First-principles data

## Chevrel-phase Mo₃Te₄, T = 300 K
r²SCAN results
remark: metallic, and in good metals electrons carry most of the heat; the lattice part leaves out scattering by electrons, so may be too high
phonon thermal conductivity (κph): 4.7 W/m-K
lattice thermal conductivity without isotope scattering: 4.8 W/m-K
lattice thermal conductivity of a polycrystal with 100 nm grains: 2.2 W/m-K
phonon thermal diffusivity Dph: 3.2 mm²/s
CV/V: 1.49 MJ/(m³ K)
heat-capacity-weighted anharmonic linewidth (% of frequency): 1.4

## Ca2Au3Zn4Sn [C222]
HSE results
mean density of states in a window of roughly ±0.4 eV centred on EF: 0.344 states/eV per atom